DFT results

## HfTi<sub>2</sub>TaC<sub>3</sub>N (space group #160)
r²SCAN results
V/N: 11 Å^3/atom

## strontium fluorotitanate (space group #166)
r²SCAN results
formation enthalpy: -3.9 eV atom⁻¹

## Zr<sub>4</sub>CuO<sub>2</sub> (space group #63), (130) face
r²SCAN results
F adsorption energy (r2SCAN): -3.008 eV

## KSbO3-type potassium bismuthate, O 1s core level
HSE results
binding energy relative to the valence band maximum: 525.95 eV

## Au<sub>14</sub>InGe (space group #38)
r²SCAN results
gold 5d density of states at the Fermi energy per eV per gold atom: 0.075
indium 5s density of states at the Fermi energy per eV per indium atom: 0.10
indium 5p density of states at the Fermi energy per eV per indium atom: 0.32
germanium 4s density of states at the Fermi energy per eV per germanium atom: 0.067
germanium 4p density of states at the Fermi energy per eV per germanium atom: 0.41

## Na<sub>3</sub>GaCr<sub>2</sub>O<sub>6</sub> (space group #12)
r2SCAN+U results
T<sub>N</sub>: 10 K
T<sub>MFA</sub>: 34 K
Curie-Weiss temperature θ<sub>CW</sub>: -56 K
energy width of the spin-wave spectrum: 5.1 meV
maximum spin-wave velocity: 2.4 km/s

## SrGaTaO<sub>5</sub> (space group #15), Li dopant on a Sr site
DD-RSH-CAM results
ε(-1/0) − E<sub>v</sub>: 1.96 eV
E<sub>c</sub> − ε(-1/0): 4.85 eV

## Sr2PN3 (space group Cmce), electrons
r2SCAN with spin–orbit coupling results
maximum S²σ/τ at room temperature for abs(S) ≥ 100 μV/K: 6.6 ×10¹⁰ W/(m K² s)

## Mg<sub>2</sub>SnGeP<sub>4</sub> (space group #82)
GW (G0W0@r2SCAN) results
calculated bandgap energy: 2.5 eV

## Na2MnUN4 (space group P2/m)
r²SCAN results
effective mass of electrons along the crystallographic b axis: 0.88 m0
electron effective mass along the a axis: 2.3 m0

## Ca<sub>3</sub>Ce<sub>2</sub>TiP<sub>6</sub> (space group #12)
r²SCAN results
electric field gradient (EFG) V<sub>zz</sub> at titanium nuclei: -0.167 ×10²¹ V/m²
EFG asymmetry parameter η at the Ti site: 0.16
magnitude of e²qQ/h at the Ti site: 0.997 MHz
highest ν<sub>NQR</sub>(Ti): 0.213 MHz

## C<sub>17</sub>H<sub>17</sub>ClN<sub>2</sub>O<sub>3</sub> (space group #2), Cl vacancy defect
r2SCAN+rVV10 with HSE06 band edges results
remark: Its formation energy is below zero at every Fermi level, so either the crystal takes up this defect in bulk, or a competing phase that would limit it isn't listed
ε(-1/0) − E<sub>v</sub>: 2.35 eV
E<sub>c</sub> − ε(-1/0): 1.13 eV

## CuPdAsSe<sub>2</sub> (space group #36), neutral As vacancy defect
r2SCAN+rVV10 results
ΔM<sub>tot</sub> per vacancy: 0.00 Bohr magnetons

## Ag<sub>2</sub>Cu<sub>2</sub>TiS<sub>4</sub> (space group #121)
r²SCAN results
electron Fröhlich coupling constant: 0.624
electron-polaron binding energy E<sub>b</sub>: 17 meV
polaron effective mass m*<sub>p</sub> (electron): 1.4 m0
Fröhlich α (holes): 0.624
polaron binding energy for holes: 16 meV
polaronic hole mass: 1.3 m0

## AlZr<sub>3</sub>N<sub>2</sub> (space group #194), (10-11) face
r²SCAN results
surface formation energy: 1.8 J/m²

## V12CrSi3 (space group Pmmm), (100) surface, ending in half a plane of V over V4CrSi and, on the other side, ending in half a plane of V over V4Si2
r²SCAN results
averaged surface energy E<sub>surf</sub>: 2.58 J/m²
mean direction-averaged surface stress (tensile positive): 2.0 N/m